r2SCAN+rVV10 gives amorphous In60Sn24Si16 oxide (remark: a learned potential made the glass; this method failed its lab check; its conductivities tend to be low) an Allen–Feldman κ at 100 K of 0.390 W m⁻¹ K⁻¹, an Allen–Feldman κ at 150 K of 0.508 W m⁻¹ K⁻¹, an Allen–Feldman κ at 200 K of 0.588 W m⁻¹ K⁻¹, an Allen–Feldman κ at 250 K of 0.643 W m⁻¹ K⁻¹, an Allen–Feldman κ at 400 K of 0.729 W m⁻¹ K⁻¹ and an Allen–Feldman κ at 500 K of 0.755 W m⁻¹ K⁻¹.

r²SCAN predicts that Sc4InYN6 (C2/m) has a directionally averaged hole effective mass (harmonic mean) of 0.488 mₑ.

r2SCAN+rVV10 predicts that ordered TlI0.5Br1.5 (Ibam) has an electric field gradient Vzz at Tl of 8.13 ×10²¹ V/m², an EFG asymmetry parameter η at the Tl site of 0.09, an electric field gradient Vzz at I of 153 ×10²¹ V/m², an EFG asymmetry parameter η at the I site of 0.02, a magnitude of the I quadrupole coupling constant of 2553 MHz and a highest I NQR frequency of 766 MHz.

optB88-vdW gives Au2SnSb (P4/mmm) a lowest optical-branch frequency at the BZ center (negative for an imaginary mode) of 23.86 cm⁻¹.

EAM (force field) predicts that Mo4Cu (I4/m) has a mean atomic volume of 15.3 Å^3/atom.

r2SCAN + SOC gives electrons in La3MoN5 (I4/mcm) (remark: The undoped crystal's own electrons and holes change the coefficient by 10 μV/K or more up to 10¹⁹ per cm³ at 900 K, and the second set's often at heavier doping and lower temperature too. Those values hang on the gap, and on giving electrons and holes the same relaxation time. r2SCAN usually makes a gap too narrow. HSE06 gives these bands a gap of 1.48 eV) a S (900 K, doping 1e+18 cm⁻³) of -92 μV/K, a S (900 K, doping 1e+19 cm⁻³) of -518 μV/K, a S (900 K, doping 1e+20 cm⁻³) of -355 μV/K and a S (900 K, doping 1e+21 cm⁻³) of -163 μV/K.

r²SCAN predicts that CeIrH6 (R-3m) has a shortest Ir–H bond length of 1.65 Å and a shortest Ce–H bond length of 2.55 Å.

r²SCAN predicts that Na2ScInSe4 (P2/m) has a bulk modulus of 45 GPa.

r2SCAN+rVV10 gives C20H16N2O (P-1) a N 2p orbital occupancy per atom of 3.6 and a N 2p-band center vs. VBM (occupied states) of -3.42 eV.

r2SCAN with HSE06 band edges gives the interface between Ta3Sc and a-ZrO2 (remark: a learned potential made the glass; doubtful) a Schottky barrier to the valence band of 4.164 eV.

PET-OMat-S (machine-learned potential) gives Zn substituting for Cu (4-fold site) in Sr3Cu9Al2 (C2/m) (1 in 18) a substitution energy E_sub of -0.25 eV.

TM gives Pd2RhAl3 (P-3m1) a density of states within about 0.4 eV of the Fermi energy of 0.451 states/eV per atom and an enthalpy of mixing ΔH_mix from the Pm-3m end members RhAl and PdAl of 36.72 meV atom⁻¹.

HSE gives Bi2FeInO6 (R3) a calculated smallest direct gap of 3.51 eV and a calculated energy gap including spin-orbit interaction of 3.39 eV.

r²SCAN predicts that Sr4HgF10 (I4/m) has a mh (∥ ab) of 14 mₑ and an effective mass of holes in the c direction of 2.8 mₑ.

r²SCAN predicts that SrCa2 (P4/nmm) has a daylight transmittance of a 10 nm film of 64 %, an energy width ΔE of the hyperbolic window of 0.00 eV and a mean interband ε″ (800–2500 nm) of 22.

r2SCAN + SOC gives holes in Ca2CuZn2P3 (P63/mmc) (remark: The undoped crystal's own electrons and holes change the coefficient by 10 μV/K or more up to 10¹⁹ per cm³ at 600 K and up to 10¹⁹ at 900 K, and the second set's often at heavier doping and lower temperature too. Those values hang on the gap, and on giving electrons and holes the same relaxation time. r2SCAN usually makes a gap too narrow. HSE06 gives these bands a gap of 0.88 eV) a S (900 K, doping 1e+18 cm⁻³) of 43 μV/K, a S (900 K, doping 1e+19 cm⁻³) of 155 μV/K and a S (900 K, doping 1e+20 cm⁻³) of 195 μV/K.

WC predicts that SrY2S3 (P-3m1) (P3m1 order with 33% unlike pairs) (remark: doubtful: it includes the strain energy of another functional's geometry) has an energy difference ΔE with respect to the P-3m1 arrangement having 33% dissimilar-atom pairs of 3.019 meV atom⁻¹.

r2SCAN shifted to the HSE06 gap gives PbHfS3 (Pnma) a calculated excess of the optical onset over the energy gap of 0.46 eV, a direct-transition absorption onset at α = 10 × 10⁴ cm⁻¹ of 3.00 eV, a linear absorption coefficient (direct transitions, 589 nm) of 0.00 per μm and an ideal solar cell efficiency η (thickness L = 0.5 μm, direct absorption) of 10.9 %.

r²SCAN gives ErAs/InAlP2 (001) a specific interface energy γi of -0.22 J/m².

AK13 gives CdO (P3m1) a median optical transition energy E_med of 5.819 eV.

r²SCAN gives Ru4Zn2SnGe (P4/mmm) an unsigned on-site spin magnetic moment (Ru, w/ SOC) of 0.25 μ_B and a total spin moment (SOC included) of 1.01 μB per formula unit.

r²SCAN predicts that AuCrS4 (P2/m) has a Weiss temperature of -74 K, a max. magnon speed of 18 km/s and a spin-wave velocity along the slowest direction of 13 km/s.

r2SCAN+rVV10 with HSE06 band edges gives GaP (110) with an AlP (110) overlayer (remark: this method missed its lab check) a ΔEc (AlP relative to GaP) of -0.61 eV.

When Cu3Al (bcc, Im-3m) is measured, the Young's modulus is 81.4 GPa (polycrystal, 873 K). r²SCAN predicts that Cu3Al (Pmmm) has a modulus of elasticity in shear of 41.7 GPa, an elastic modulus (E) of 114 GPa, a Poisson's ratio σ of 0.37, a calculated density of 7.44 g/cm^3, a B of 149 GPa and a Ranganathan–Ostoja-Starzewski anisotropy index of 20.